First-principles data

Formula; Space group; Method; Conventional cell volume [Å³]; Number of formula units Z
Ag4AlIn3; P-6m2; PET-OMAD-S (machine-learned potential); 152.4; 1